crystal	space group	method	result
Cd5S2Se2Te	Imm2, No. 44	DFT-LDA	cell volume 545.0 Å³; number of atoms in the cell 20
ordered Ta0.5Nb0.5P	Imm2, No. 44	r²SCAN	cell volume 126.8 Å³; number of atoms in the cell 8; volume per atom 15.85 Å³
Zr3P2O3	Cmcm, No. 63	GGA-PBEsol	cell volume (Z = 4) 547.9 Å³; volume per atom 17.12 Å³
BiIn2GaO6	R3	MACE-MPA-0 (machine-learned potential)	cell volume (hexagonal axes, Z = 3) 391.4 Å³